Simulation summary

compound & symmetry & case & functional & remark & result & experiment \\
\hline
YPd4Ga3 & R3 & (3-1-21) surface & DFT (r2SCAN) & - & γ_surf 1.2 J/m^2 & - \\
monoclinic In3NpCl7 & Cm & - & r2SCAN+rVV10 & - & effective density of states in the valence band at 300 K 4.1e+19 per cm³; energy separation to the next valence band of the same spin 0.40 eV; energy distance to the opposite-spin VBM 0.21 eV & - \\
Ag3Ga(PO4)2 & C2/m & - & DFT (r2SCAN) & - & E above hull 14 meV atom⁻¹; cohesion energy 4.61 eV atom⁻¹; D_calc 5.86 g/cm³ & - \\
tetragonal LuScO2S & P4mm & at the lattice parameters of LaScO2S & DFT (r2SCAN) & - & softest optical mode frequency at q = 0 (negative if unstable) 50.40 cm⁻¹; mean electronic dielectric constant ε_∞ 4.619; mean long-wavelength refractive index 2.149; Δn (n_e − n_o) -0.004 & - \\
trigonal V6N & P-31m & at the lattice parameters of Ti6N & HSE12s & - & near-Fermi-level density of states (DOS, window half-width ≈ 0.2 eV) 0.798 states/eV per atom & - \\
orthorhombic KCaVO4 & Cmcm & - & DFT (r2SCAN) & - & electron effective mass m* 2.00 m₀ & - \\
orthorhombic Cu2SiTe3 & Imm2 & - & r2SCAN+rVV10 & - & G 27.7 GPa; Young's modulus of elasticity 72.2 GPa; Poisson's ratio σ 0.30; D_calc 5.81 g/cm³; incompressibility K 61.6 GPa; universal elastic anisotropy index 0.80 & Cu2SiTe3 (cubic or tetragonal): density 5.47 g/cm³ (300 K) \\
Cs2TiI2Br4 & I4/mmm & - & r2SCAN+rVV10 & - & Br 4p orbital occupancy per atom 5.5; centroid of the occupied Br 4p PDOS (E_VBM = 0) -2.06 eV & - \\
tetragonal YMg8Zn4 & I4/mmm & - & DFT (r2SCAN) & - & V/N 20 A^3/atom & - \\
hexagonal Ca2AgCuP2 & P-6m2 & - & DFT (r2SCAN) & - & D_calc 4.409 g/cm³; average distance from each atom to its closest neighbor 2.639 angstrom; unit-cell parameter a 4.183 angstrom; c lattice constant 7.793 angstrom; mean Ag-site bond distance (CN = 3) 2.415 angstrom & - \\
orthorhombic Ba3Ti2O7 & Fmm2 & - & DFT (r2SCAN) & - & electron Fröhlich parameter α_e 3.23; binding energy of the electron polaron 253 meV; average LO phonon energy 75 meV & - \\
trigonal Ti2CN & P-3m1 & - & DFT (PBEsol) & - & intrinsic resistivity at 300 K 22 uOhm cm & - \\
NiV(PO4)2 & P21/m & at 300 K & r2SCAN+U & - & 3rd-order/2nd-order force ratio in percent for thermal displacements with classical statistics 13; percentage contribution of four-phonon processes to the scattering of heat-carrying phonons 5; Wigner coherence term as a percentage of total κ_L 3 & - \\
trigonal Si3C & P3m1 & P = 20 GPa & DFT (r2SCAN) & doubtful: the cell's symmetry or starting geometry may have kept it from a lower structure & near-Fermi-level density of states (DOS, window half-width ≈ 0.2 eV) 0.283 states/eV per atom; ⟨v_F⟩ 9.380 10⁵ m/s; directionally averaged bare plasma frequency 8.406 eV; bare in-plane plasma frequency ω_p,ab 8.912 eV; intraband plasma frequency ω_p (E ∥ c) 7.289 eV; ρ_0λ averaged over transport directions 8.112 10⁻¹⁶ Ω m² & - \\
trigonal AgZnGaF6 & P-31c & - & DFT (r2SCAN) & - & electron density-of-states effective mass 0.50 m₀; N_c at 300 K 8.9e+18 per cm³; CB1–CB2 separation 1.44 eV; effective mass of holes 5.5 m₀; hole DOS effective mass 18 m₀; effective density of states in the valence band at 300 K 1.9e+21 per cm³ & - \\
tetragonal LaMnSb2 & P4/nmm & - & r2SCAN+rVV10 & the magnetic order is undecided & magnetic moment per atom 0.0 μB per atom & - \\
orthorhombic Hf2ZrPd3 & Cmmm & - & DFT (r2SCAN) & - & abs(m_spin) on Zr (SOC) 0.22 μ_B & - \\
tetragonal gadolinium oxytelluride (Gd2O2Te) & I4/mmm & (107) surface plane & DFT (r2SCAN) & - & γ_surf 0.8 J/m^2 & - \\
tetragonal LaNiIrSnP & P4/nmm & - & DFT (r2SCAN) & - & ε_2 at 3 eV excluding the intraband (Drude) term 13; ε_2 at 5 eV excluding the intraband (Drude) term 9.9 & - \\
LiTaO3(11-20) on a rhombohedral LaAlO3(11-20) substrate & - & - & r2SCAN+rVV10 & - & work per unit area to separate the interface into two free surfaces 3.18 J/m^2; shortest interatomic distance across the interface 1.91 angstrom; interface dipole 0.138 eV & - \\
orthorhombic Ba2CdPuS5 & Cmc21 & - & r2SCAN+rVV10 & - & E above hull 3 meV atom⁻¹; cohesion energy 4.67 eV atom⁻¹; D_calc 5.50 g/cm³; formation energy with SOC -1.916 eV atom⁻¹ & - \\
BaPd5Si3 & Cmcm & - & DFT (r2SCAN) & - & Drude plasma energy ħΩ_p 3.20 eV; √⟨v_F²⟩ 4.42 ×10⁵ m/s; figure of merit ρ_0λ 22.5 ×10⁻¹⁶ Ω m²; minimum plasma energy ħω_p 2.80 eV; ħω_p (max) 3.78 eV; resistivity–mean free path product along the best axis 17.2 ×10⁻¹⁶ Ω m² & - \\
LaFeNi3Cu & P-6m2 & - & DFT (r2SCAN) & - & ⟨q_Bader⟩(La) 1.44 e; ⟨q_Bader⟩(Fe) 0.14 e; ⟨q_Bader⟩(Ni) -0.43 e; ⟨q_Bader⟩(Cu) -0.29 e & - \\
hexagonal C(0001) on a CaSe(100) substrate & - & - & r2SCAN+rVV10 & this method failed a lab check: work of separation & work per unit area to separate the interface into two free surfaces 0.310 J/m^2 & - \\